BaGeIrO$_6$ (space group P312, no. 149) was studied in r²SCAN, where its C$_V$ at 50 K equals 34.2 J/(mol K), its C$_V$ at 100 K equals 72.9 J/(mol K), its C$_V$ at 200 K equals 132.3 J/(mol K), its C$_V$ at 298 K equals 168.3 J/(mol K), its C$_V$ at 600 K equals 207.0 J/(mol K) and its C$_V$ at 1000 K equals 217.8 J/(mol K).

Within r²SCAN, TiGeSi (space group C2/c) is found to have a C$_V$ at 50 K of 9.6 J/(mol K), a C$_V$ at 100 K of 34.2 J/(mol K), a C$_V$ at 200 K of 59.1 J/(mol K), a C$_V$ at 298 K of 66.9 J/(mol K), a C$_V$ at 600 K of 72.9 J/(mol K) and a C$_V$ at 1000 K of 74.1 J/(mol K).

Within r²SCAN, SrCo$_2$Al$_9$ (space group P6/mmm, no. 191) is found to have a C$_V$ at 50 K of 40 J/(mol K), a C$_V$ at 100 K of 127 J/(mol K), a C$_V$ at 200 K of 228 J/(mol K), a C$_V$ at 298 K of 263 J/(mol K), a C$_V$ at 600 K of 289 J/(mol K) and a C$_V$ at 1000 K of 295 J/(mol K).

BaFe2(P2O7)F2 (space group Pmmn) was studied in r2SCAN+U, where its C$_V$ at 50 K equals 48 J/(mol K), its C$_V$ at 100 K equals 122 J/(mol K), its C$_V$ at 200 K equals 206 J/(mol K), its C$_V$ at 298 K equals 251 J/(mol K), its C$_V$ at 600 K equals 311 J/(mol K) and its C$_V$ at 1000 K equals 333 J/(mol K).

RbLa2NbO6 (space group C2/m) was studied in r²SCAN, where its C$_V$ at 50 K equals 45 J/(mol K), its C$_V$ at 100 K equals 103 J/(mol K), its C$_V$ at 200 K equals 172 J/(mol K), its C$_V$ at 298 K equals 204 J/(mol K), its C$_V$ at 600 K equals 236 J/(mol K) and its C$_V$ at 1000 K equals 244 J/(mol K).

Within r²SCAN, MgP$_2$ (space group Cmce, no. 64) is found to have a C$_V$ at 50 K of 10.8 J/(mol K), a C$_V$ at 100 K of 32.4 J/(mol K), a C$_V$ at 200 K of 56.1 J/(mol K), a C$_V$ at 298 K of 64.8 J/(mol K), a C$_V$ at 600 K of 72.0 J/(mol K) and a C$_V$ at 1000 K of 73.8 J/(mol K).

SrMoO$_3$ (space group P2$_1$/m, no. 11) was studied in r2SCAN+U, where its C$_V$ at 50 K equals 17.5 J/(mol K), its C$_V$ at 100 K equals 46.5 J/(mol K), its C$_V$ at 200 K equals 83.0 J/(mol K), its C$_V$ at 298 K equals 100.5 J/(mol K), its C$_V$ at 600 K equals 117.5 J/(mol K) and its C$_V$ at 1000 K equals 122.0 J/(mol K).

YRhTe (space group F-43m, no. 216) was studied in r²SCAN, where its C$_V$ at 50 K equals 26.4 J/(mol K), its C$_V$ at 100 K equals 54.6 J/(mol K), its C$_V$ at 200 K equals 68.7 J/(mol K), its C$_V$ at 298 K equals 72.0 J/(mol K), its C$_V$ at 600 K equals 74.1 J/(mol K) and its C$_V$ at 1000 K equals 74.7 J/(mol K).

Cu3Au-type NbIr$_3$ was studied in r²SCAN, where its C$_V$ at 50 K equals 26.4 J/(mol K), its C$_V$ at 100 K equals 66.8 J/(mol K), its C$_V$ at 200 K equals 89.6 J/(mol K), its C$_V$ at 298 K equals 95.2 J/(mol K), its C$_V$ at 600 K equals 98.4 J/(mol K) and its C$_V$ at 1000 K equals 99.2 J/(mol K).

Mg2FeSbO6 (space group R3) was studied in r2SCAN+U, where its C$_V$ at 50 K equals 12 J/(mol K), its C$_V$ at 100 K equals 55 J/(mol K), its C$_V$ at 200 K equals 138 J/(mol K), its C$_V$ at 298 K equals 184 J/(mol K), its C$_V$ at 600 K equals 229 J/(mol K) and its C$_V$ at 1000 K equals 242 J/(mol K).

Within r²SCAN, Cs$_2$NiFe(CN)$_6$ (space group Fm-3m, no. 225) is found to have a C$_V$ at 50 K of 80 J/(mol K), a C$_V$ at 100 K of 142 J/(mol K), a C$_V$ at 200 K of 235 J/(mol K), a C$_V$ at 298 K of 283 J/(mol K), a C$_V$ at 600 K of 338 J/(mol K) and a C$_V$ at 1000 K of 366 J/(mol K).

Within r²SCAN, PdNb$_2$O$_6$ (space group C2/c, no. 15) is found to have a C$_V$ at 50 K of 23.4 J/(mol K), a C$_V$ at 100 K of 67.5 J/(mol K), a C$_V$ at 200 K of 135.0 J/(mol K), a C$_V$ at 298 K of 170.1 J/(mol K), a C$_V$ at 600 K of 207.0 J/(mol K) and a C$_V$ at 1000 K of 217.8 J/(mol K).

Ca3RhO6 (space group R-3) was studied in r²SCAN, where its C$_V$ at 50 K equals 22 J/(mol K), its C$_V$ at 100 K equals 75 J/(mol K), its C$_V$ at 200 K equals 158 J/(mol K), its C$_V$ at 298 K equals 198 J/(mol K), its C$_V$ at 600 K equals 234 J/(mol K) and its C$_V$ at 1000 K equals 244 J/(mol K).

CsMgSb (space group P4/nmm, no. 129) was studied in r2SCAN+rVV10, where its C$_V$ at 50 K equals 37.2 J/(mol K), its C$_V$ at 100 K equals 57.3 J/(mol K), its C$_V$ at 200 K equals 69.3 J/(mol K), its C$_V$ at 298 K equals 72.0 J/(mol K), its C$_V$ at 600 K equals 74.1 J/(mol K) and its C$_V$ at 1000 K equals 74.7 J/(mol K).

Within r2SCAN+U, Y$_2$V$_2$O$_7$ (space group P-1, no. 2) is found to have a C$_V$ at 50 K of 31 J/(mol K), a C$_V$ at 100 K of 88 J/(mol K), a C$_V$ at 200 K of 167 J/(mol K), a C$_V$ at 298 K of 209 J/(mol K), a C$_V$ at 600 K of 253 J/(mol K) and a C$_V$ at 1000 K of 266 J/(mol K).

Within r²SCAN, PrNiIn (space group P-62m, no. 189) is found to have a C$_V$ at 50 K of 36.6 J/(mol K), a C$_V$ at 100 K of 60.9 J/(mol K), a C$_V$ at 200 K of 70.8 J/(mol K), a C$_V$ at 298 K of 72.9 J/(mol K), a C$_V$ at 600 K of 74.4 J/(mol K) and a C$_V$ at 1000 K of 74.7 J/(mol K).

SnGe$_2$As$_3$ (space group C2/m, no. 12) was studied in r2SCAN+rVV10, where its C$_V$ at 50 K equals 48.0 J/(mol K), its C$_V$ at 100 K equals 94.8 J/(mol K), its C$_V$ at 200 K equals 130.8 J/(mol K), its C$_V$ at 298 K equals 140.4 J/(mol K), its C$_V$ at 600 K equals 147.6 J/(mol K) and its C$_V$ at 1000 K equals 148.8 J/(mol K).

Na3Y(CO3)3 (space group Ama2) was studied in r²SCAN, where its C$_V$ at 50 K equals 48 J/(mol K), its C$_V$ at 100 K equals 134 J/(mol K), its C$_V$ at 200 K equals 219 J/(mol K), its C$_V$ at 298 K equals 262 J/(mol K), its C$_V$ at 600 K equals 334 J/(mol K) and its C$_V$ at 1000 K equals 370 J/(mol K).

Within r²SCAN, FeB-type HfB (space group Pnma) is found to have a C$_V$ at 50 K of 7.6 J/(mol K), a C$_V$ at 100 K of 18.8 J/(mol K), a C$_V$ at 200 K of 31.6 J/(mol K), a C$_V$ at 298 K of 39.0 J/(mol K), a C$_V$ at 600 K of 46.6 J/(mol K) and a C$_V$ at 1000 K of 48.6 J/(mol K).

Within r²SCAN, BaSrAl$_4$O$_8$ (space group Imm2, no. 44) is found to have a C$_V$ at 50 K of 43 J/(mol K), a C$_V$ at 100 K of 104 J/(mol K), a C$_V$ at 200 K of 189 J/(mol K), a C$_V$ at 298 K of 244 J/(mol K), a C$_V$ at 600 K of 312 J/(mol K) and a C$_V$ at 1000 K of 335 J/(mol K).

As measured, BAs (F-43m) has a heat capacity of 32.382 J/(mol K) (298.15 K). Within r²SCAN, cubic BAs (space group F-43m) is found to have a C$_V$ at 50 K of 3.2 J/(mol K), a C$_V$ at 100 K of 12.6 J/(mol K), a C$_V$ at 200 K of 25.4 J/(mol K), a C$_V$ at 298 K of 34.0 J/(mol K), a C$_V$ at 600 K of 44.6 J/(mol K) and a C$_V$ at 1000 K of 47.8 J/(mol K).

NdBi2O4I (space group P4/mmm) was studied in r²SCAN, where its C$_V$ at 50 K equals 56.0 J/(mol K), its C$_V$ at 100 K equals 100.0 J/(mol K), its C$_V$ at 200 K equals 151.2 J/(mol K), its C$_V$ at 298 K equals 173.6 J/(mol K), its C$_V$ at 600 K equals 192.0 J/(mol K) and its C$_V$ at 1000 K equals 196.8 J/(mol K).

Ba$_3$SrN$_2$F$_2$ (space group Cm, no. 8) was studied in r²SCAN, where its C$_V$ at 50 K equals 72.0 J/(mol K), its C$_V$ at 100 K equals 134.4 J/(mol K), its C$_V$ at 200 K equals 175.2 J/(mol K), its C$_V$ at 298 K equals 187.2 J/(mol K), its C$_V$ at 600 K equals 196.0 J/(mol K) and its C$_V$ at 1000 K equals 198.4 J/(mol K).

In experiments on GaSb (F-43m), the heat capacity is 11.6 cal/(mol K) (298 K, calorimetry). wurtzite GaSb was studied in r2SCAN+rVV10, where its C$_V$ at 50 K equals 18.2 J/(mol K), its C$_V$ at 100 K equals 33.8 J/(mol K), its C$_V$ at 200 K equals 44.6 J/(mol K), its C$_V$ at 298 K equals 47.4 J/(mol K), its C$_V$ at 600 K equals 49.2 J/(mol K) and its C$_V$ at 1000 K equals 49.6 J/(mol K).